Calculated properties

formula & space group & functional & result \\
\hline
Cd2Hg2ZnS5 & I-4m2 & SevenNet-l3i5+D3(BJ) (machine-learned potential) & C44 19.92 GPa; Poisson's ratio (Voigt–Reuss–Hill average) 0.392; polycrystalline longitudinal sound velocity 3.676 km s⁻¹; aggregate shear-wave velocity VS 1.551 km s⁻¹; Debye temperature derived from elastic moduli 180.3 K \\
orthorhombic ZrTa₃ & Cmmm & r2SCAN & total DOS at the Fermi energy calculated with SOC 1.38 per eV per atom; cohesive energy including spin-orbit coupling 6.94 eV atom⁻¹ \\